With r2SCAN, we obtain for CuNi2Si6Tb (space group P4/nmm, #129) (element: Ni) an avg. screening shift (Ni 2p3/2) of 0.10 eV.